First-principles data

- ZnFeIr2 (space group Fm-3m): SOGGA magnetic moment 4.12 μB per formula unit
- cubic OsHf (space group Pm-3m): PBE magnetic moment 0.00 μB per formula unit
- antiperovskite Ca3SbN: r²SCAN magnetic moment 0.00 μB per formula unit
- tetragonal CoZr2 (space group I4/mmm): HSE06 (remark: another spin order may be lower) magnetic moment 1.44 μB per formula unit
- cubic PoO2 (space group Fm-3m): r²SCAN magnetic moment 0.00 μB per formula unit
- ThCr2Si2-type Ir2NdSi2: r²SCAN (remark: 4f moments left out) magnetic moment 0.00 μB per formula unit
- hexagonal Cu2Pt6CaNaB2 (space group P6/mmm): r²SCAN magnetic moment 0.00 μB per formula unit
- tetragonal GaBe2Ni4Mn (space group P4/mmm): r²SCAN magnetic moment 0.00 μB per formula unit
- tetragonal NiCoTi4 (space group P4/mmm): r²SCAN magnetic moment 0.70 μB per formula unit
- tetragonal Ni2MgK3F9 (space group P4/mmm): r²SCAN+U magnetic moment 0.00 μB per formula unit
- monoclinic H2Si2CO3 (space group P21): HSE06 magnetic moment 0.00 μB per formula unit
- B1 KF: r²SCAN+U+rVV10 magnetic moment 0.00 μB per formula unit
- Li2VSiO5 (space group P4/nmm): PBE magnetic moment 0.00 μB per formula unit
- orthorhombic Ni2Eu2SiC (space group Immm): r²SCAN magnetic moment 0.00 μB per formula unit
- cubic SrRuO3 (space group Pm-3m): PW91 magnetic moment 1.38 μB per formula unit
- CdSn2Te (space group I-42d): r²SCAN+rVV10 magnetic moment 0.00 μB per formula unit
- rhombohedral Au5Rb4 (space group R-3m): r²SCAN magnetic moment 0.00 μB per formula unit
- orthorhombic In3SbS2 (space group Pmn21): r²SCAN+rVV10 magnetic moment 0.00 μB per formula unit
- CuSe2O5 (space group C2/c): r²SCAN+rVV10 magnetic moment 0.00 μB per formula unit
- tetragonal Zn3Cu2Li19Si8 (space group P-4): PBEsol magnetic moment 0.00 μB per formula unit
- zircon-type CrYO4: SCAN magnetic moment 1.00 μB per formula unit
- hexagonal WCr3Ta4N8 (space group P-6m2): PBEsol (remark: another spin order may be lower) magnetic moment 2.95 μB per formula unit
- triclinic TcRu11O48 (space group P1): r²SCAN+rVV10 (remark: the magnetic order is undecided) magnetic moment 1.00 μB per formula unit
- orthorhombic ZrS5 (space group Cmcm): rev-vdW-DF2 magnetic moment 0.00 μB per formula unit